First-principles data

Ta4NbTe4 [I4/m]
functional: HSE12s
unit cell volume (Z = 2): 383.3 Å³
volume per atom: 21.30 Å³